First-principles data

## PdSe6Br2 (space group P-1, no. 2)
r2SCAN+rVV10 results
volume: 27 Å3/atom